Computed values

fluorite HfH2 [Fm-3m] / DFT (r2SCAN) / unit cell volume (12 atoms): 103.9 Å³ / volume per atom: 8.660 Å³
Na2Au2SnPbO4 [C2, #5] / DFT (PBEsol) / unit cell volume (20 atoms): 324.3 Å³
CaLa3 [Pm-3m] / DFT (PBEsol) / unit cell volume (Z = 1): 141.5 Å³
Fe-Ir-Zn compound Fe2Ir6Zn [P42/mnm, #136] / DFT (r2SCAN) / unit cell volume (Z = 2): 248.4 Å³
cesium indium plutonium bromide (Cs3InPu2Br9) [C2/m, #12] / r²SCAN+rVV10 / unit cell volume (Z = 2): 1230 Å³ / volume per atom: 41.00 Å³
yttrium tungsten nitride (Y2WN4) [Fddd, #70] / DFT (LDA) / unit cell volume: 802.2 Å³ / number of atoms in the cell: 56 / volume per atom: 14.33 Å³
Re-Ni compound ReNi4 [I4/m, #87] / SevenNet-0 (machine-learned potential) / unit cell volume (Z = 2): 116.5 Å³
Ru-Rh-Al compound Ru4RhAl [P-6m2, #187] / DFT (r2SCAN) / unit cell volume: 81.69 Å³ / number of formula units Z: 1
xenotime YPO4 [I41/amd] / r²SCAN+rVV10 / unit cell volume: 284.6 Å³ / number of formula units Z: 4
Ta-Au compound TaAu2 [P6/mmm, #191] / DFT (r2SCAN) / unit cell volume: 51.53 Å³ / number of formula units Z: 1 / volume per atom: 17.18 Å³
potassium palladium hydride (K2PdH6) [Fm-3m, #225] / hybrid DFT (HSE06) / unit cell volume: 549.9 Å³ / number of formula units Z: 4
Rb-Au-Bi compound Rb5AuBi2 [P63/mmc, #194] / r²SCAN+rVV10 / unit cell volume: 717.6 Å³ / number of atoms in the cell: 16
Rb5InPb8 [R-3m] / DFT (r2SCAN) / unit cell volume (hexagonal axes, Z = 3): 1691 Å³ / volume per atom: 40.26 Å³
gadolinium orthoferrite (GdFeO3) [Pnma, #62] / vdW-DF3-opt2 / unit cell volume: 228.2 Å³ / number of atoms in the cell: 20 / volume per atom: 11.41 Å³
orthorhombic dinickel germanide / DFT (PBE) / unit cell volume (Z = 4): 144.0 Å³
silver indium tin selenide (Ag2InSnSe4) [Pmn21, #31] / r²SCAN+rVV10 / unit cell volume: 449.6 Å³ / number of formula units Z: 2
V8CN [P4/mmm, #123] / DFT (PBE) / unit cell volume: 123.2 Å³ / number of formula units Z: 1
hafnium ditelluride (HfTe2) [P-3m1, #164] / optB88-vdW / unit cell volume (3 atoms): 95.14 Å³
HfSe2 [P21/c] / DFT (PBEsol) / unit cell volume: 267.3 Å³ / number of atoms in the cell: 12
Al4PAs2Sb [Cm, #8] / MACE-MPA-0 (machine-learned potential) / unit cell volume: 383.0 Å³ / number of formula units Z: 2
lanthanum nickel aluminum oxide (La2NiAlO6) [P4/mmm, #123] / MACE-MPA-0 (machine-learned potential) / unit cell volume (Z = 1): 113.8 Å³
Fe2Ge8As3P5 [P1, #1] / DFT (PBEsol) / unit cell volume: 321.5 Å³ / number of formula units Z: 1
Tb2Co2Tl [Cmmm] / DFT (r2SCAN) / unit cell volume (10 atoms): 211.9 Å³
Al2Ge2O7 [C2/c, #15] / DFT (PBEsol) / unit cell volume: 508.2 Å³ / number of atoms in the cell: 44
Ga3AlPSb3 [Pmm2, #25] / DFT (r2SCAN) / unit cell volume: 212.8 Å³ / number of formula units Z: 1
CuSiC [F-43m, #216] / DFT (LDA) / unit cell volume: 137.5 Å³ / number of formula units Z: 4
molybdenum disulfide (MoS2) [P-6m2, #187] / r²SCAN+D3(BJ) / unit cell volume: 165.9 Å³ / number of formula units Z: 3
CaF2-type PtGa2 / PET-OMat-S (machine-learned potential) / unit cell volume (Z = 4): 218.2 Å³
Sr2CuWS6 [Fm-3m] / DFT (PBE) / unit cell volume: 867.5 Å³ / number of atoms in the cell: 40
Ca2Fe2OS2F2 [I4/mmm, #139] / DFT (PBEsol) / unit cell volume: 250.0 Å³ / number of formula units Z: 2
simple cubic bismuth / PET-MAD-S 1.6 (machine-learned potential) / unit cell volume: 34.48 Å³ / number of atoms in the cell: 1
Sr-Tl compound SrTl2 [P63/mmc, #194] / DFT (PBEsol) / unit cell volume (Z = 2): 183.0 Å³